Computed values

* Sr4PbO6 (R-3c): r2SCANh magnetic moment 0.00 μB per formula unit
* tetragonal Co1 Pt9 W2 (No. 123): LDA (VWN) (remark: another spin order may be lower) total magnetic moment per formula unit 1.52 μB
* rhombohedral Mg4 Mn6 O15 Tl1 (No. 155): r2SCAN+U total magnetic moment 21.00 μB per formula unit
* triclinic C4 Cu2 Hg1 N4 (No. 1): r2SCAN+rVV10 magnetic moment 0.00 μB/formula unit
* tetragonal Co2 Cs5 Fe1 O6 (No. 122): PBE+U (remark: another spin order may be lower) magnetic moment per formula unit 0.99 μB
* hexagonal Co1 Ru7 (No. 187): DFT-r2SCAN magnetic moment per formula unit 0.00 μB
* monoclinic Gd4 O4 S1 Se1 (No. 10): DFT-PBE (remark: another spin order may be lower) magnetic moment 28.0 μB/formula unit
* orthorhombic Co2 Cs1 F7 (No. 51): r2SCAN+U magnetic moment 0.00 μB per formula unit
* rhombohedral Bi1 La2 Te1 (No. 166): DFT-r2SCAN total magnetic moment per formula unit 0.00 μB
* trigonal Ba1 Mg1 O8 Si2 Sr2 (No. 164): DFT-r2SCAN net moment 0.00 μB/formula unit
* Li2MgTiO4 (I-4m2): DFT-PBE magnetic moment 0.00 μB/formula unit
* Ti2MnAu9 (P4/mmm): optPBE-vdW (remark: another spin order may be lower) net moment 7.80 μB/formula unit
* orthorhombic Be2 Mg1 O3 (No. 36): DFT-r2SCAN net moment per formula unit 0.00 μB
* TiCo4Ni (F-43m): DFT-PBEsol (remark: another spin order may be lower) net magnetic moment 5.25 μB/formula unit
* cubic Cr1 Fe3 (No. 223): MS-B86bl (remark: doubtful) magnetic moment per formula unit 5.48 μB
* Nb3CrC4 (Pm-3m): HISS (remark: another spin order may be lower) magnetic moment 2.39 μB per formula unit